DFT results

[r2SCAN+rVV10 shifted to the HSE06 gap] AgBrF3 (P1): computed absorption edge offset above Eg = 0.02 eV, direct-transition absorption onset at α = 10 × 10⁴ cm⁻¹ = 1.84 eV, ideal solar cell efficiency η (thickness L = 0.5 μm, direct absorption) = 26.3 %
[r2SCAN shifted to the HSE06 gap] AgO7S2 (P-1): computed absorption edge offset above Eg = 0.01 eV, direct-transition absorption onset at α = 10 × 10⁴ cm⁻¹ = 2.02 eV, ideal solar cell efficiency η (thickness L = 0.5 μm, direct absorption) = 22.8 %
[r2SCAN shifted to the HSE06 gap] Ag2AlBSe4 (I-4): computed absorption edge offset above Eg = 0.25 eV, direct-transition absorption onset at α = 10 × 10⁴ cm⁻¹ = 3.49 eV, direct optical absorption coefficient α at λ = 589 nm = 0.00 per μm, ideal solar cell efficiency η (thickness L = 0.5 μm, direct absorption) = 10.5 %
[r2SCAN+rVV10 shifted to the HSE06 gap] ordered CdSe0.75S0.25 (Pmn2_1): computed absorption edge offset above Eg = 0.04 eV, direct-transition absorption onset at α = 10 × 10⁴ cm⁻¹ = 3.15 eV, direct optical absorption coefficient α at λ = 589 nm = 4.6 per μm, ideal solar cell efficiency η (thickness L = 0.5 μm, direct absorption) = 26.9 %